Simulation summary

| Formula | Space group | Case | Method | Remark | Charge-state +4 formation energy (E_F at the VB maximum) [eV] | Charge-state +3 formation energy (E_F at the VB maximum) [eV] | Charge-state +2 formation energy (E_F at the VB maximum) [eV] | Charge-state 0 formation energy (E_F at the VB maximum) [eV] | Charge-state -1 formation energy (E_F at the VB maximum) [eV] | Charge-state -2 formation energy (E_F at the VB maximum) [eV] |
|---|---|---|---|---|---|---|---|---|---|---|
| Cd3BeS4 | P-43m | Be vacancy, in the growth that favours it most | r2SCAN with HSE06 band edges | further charges may be stable | 0.52 | 0.70 | 0.79 | 2.56 | 3.24 | 4.49 |